Calculated properties

DFT-PBE gives Rb3OI (P63/mmc) a net magnetic moment per formula unit of 0.00 μB.
DFT-HSE06 predicts that HfMnAu<sub>4</sub> (P4/mmm, No. 123) has a magnetic moment of 4.25 μB per formula unit.
HSE06+D3 gives AgZnInTe<sub>3</sub> (C222<sub>1</sub>, No. 20) a total magnetic moment per formula unit of 0.00 μB.
DFT-PBEsol predicts that LaVOSe<sub>2</sub> (C2/m, No. 12) (remark: other calculations of this phase find no net moment) has a magnetic moment per formula unit of 2.01 μB.
DFT-r2SCAN predicts that LiBaMgAlSiN<sub>4</sub> (I-4, No. 82) has a total magnetic moment of 0.00 μB/formula unit.
r2SCAN+U gives La<sub>3</sub>WO<sub>7</sub> (P2<sub>1</sub>/m, No. 11) a net moment per formula unit of 0.00 μB.
DFT (LDA) gives RuCo<sub>3</sub> (C2/m, No. 12) (remark: another spin order may be lower) a net magnetic moment of 2.87 μB/formula unit.
DFT-PBEsol predicts that Ti<sub>2</sub>NbVO<sub>8</sub> (C222, No. 21) (remark: another spin order may be lower) has a net moment of 1.90 μB per formula unit.
r2SCAN+rVV10 gives Sr<sub>3</sub>Ge<sub>2</sub>N<sub>2</sub> (P2<sub>1</sub>/m, No. 11) a magnetic moment of 0.00 μB/formula unit.
DFT-r2SCAN gives YNi<sub>4</sub>In<sub>6</sub> (P-6m2, No. 187) a magnetic moment of 0.00 μB per formula unit.
DFT-PBEsol gives SrCdZnO3 (Cc) a net magnetic moment per formula unit of 0.00 μB.
HSE06+D3 gives LiCaSb (Pnma, No. 62) a magnetic moment per formula unit of 0.00 μB.
DFT-r2SCAN predicts that Hf<sub>2</sub>CuAl<sub>5</sub> (P4/mmm, No. 123) has a magnetic moment per formula unit of 0.00 μB.
DFT-PBEsol gives VCrFe<sub>10</sub>Pd<sub>4</sub> (Cmmm, No. 65) (remark: doubtful; another spin order may be lower) a net magnetic moment per formula unit of 20.28 μB.
DFT-r2SCAN gives Cu<sub>2</sub>Hg<sub>3</sub>S<sub>4</sub> (C2/c, No. 15) a magnetic moment per formula unit of 0.00 μB.
DFT-r2SCAN gives YSc5Fe10Be2 (Imm2) (remark: the magnetic order is undecided) a total spin moment per formula unit of 16.61 μB.
HISS predicts that Zn9Mn3Y (C2/m, no. 12) (remark: not the ground state) has a magnetic moment per formula unit of 12.36 μB.
DFT-r2SCAN gives MnCoGa (P3m1, No. 156) (remark: the magnetic order is undecided) a total magnetic moment per formula unit of 1.06 μB.
DFT-r2SCAN predicts that CeNb<sub>5</sub>Ru<sub>4</sub> (P4/m, No. 83) has a net moment of 0.00 μB per formula unit.
DFT-r2SCAN predicts that LiCu<sub>3</sub>S<sub>8</sub> (P-4, No. 81) has a net magnetic moment of 0.00 μB/formula unit.
r2SCAN+U gives FeB<sub>4</sub>O<sub>7</sub> (P2<sub>1</sub>/m, No. 11) a net moment of 0.00 μB per formula unit.
DFT-PBE gives Heusler Pd<sub>2</sub>HfGa a magnetic moment of 0.00 μB/formula unit.
DFT-r2SCAN gives UMn<sub>2</sub>P<sub>2</sub> (Pnma, No. 62) a magnetic moment of 0.00 μB/formula unit.
DFT-PBEsol gives AmO<sub>2</sub> (I4<sub>1</sub>/amd, No. 141) (remark: another spin order may be lower) a magnetic moment per formula unit of 5.00 μB.
r2SCAN+rVV10 predicts that NbSe (P-6m2) has a total magnetic moment of 0.00 μB/formula unit.
r2SCAN+rVV10 gives La<sub>4</sub>As<sub>3</sub>H<sub>3</sub> (I-43d, No. 220) a magnetic moment of 0.00 μB/formula unit.
DFT-r2SCAN gives Ni<sub>3</sub>AuC (Pm-3m, No. 221) a total magnetic moment of 0.93 μB/formula unit.
DFT-PBEsol gives MnSn<sub>2</sub> (I4/mcm, No. 140) (remark: other calculations of this phase find no net moment) a magnetic moment per formula unit of 2.08 μB.
r2SCAN+rVV10 predicts that Ni<sub>12</sub>OsTa<sub>7</sub>Te<sub>12</sub> (P2/m, No. 10) has a total spin moment per formula unit of 0.00 μB.
DFT-r2SCAN predicts that V<sub>3</sub>P (P4<sub>2</sub>/n, No. 86) has a magnetic moment per formula unit of 0.00 μB.
r2SCAN+rVV10 predicts that GaHfSbO<sub>6</sub> (P4<sub>2</sub>nm, No. 102) has a net magnetic moment per formula unit of 0.00 μB.
r2SCAN+rVV10 gives CoAu<sub>5</sub> (Cmmm, No. 65) (remark: not the ground state) a net magnetic moment of 1.98 μB/formula unit.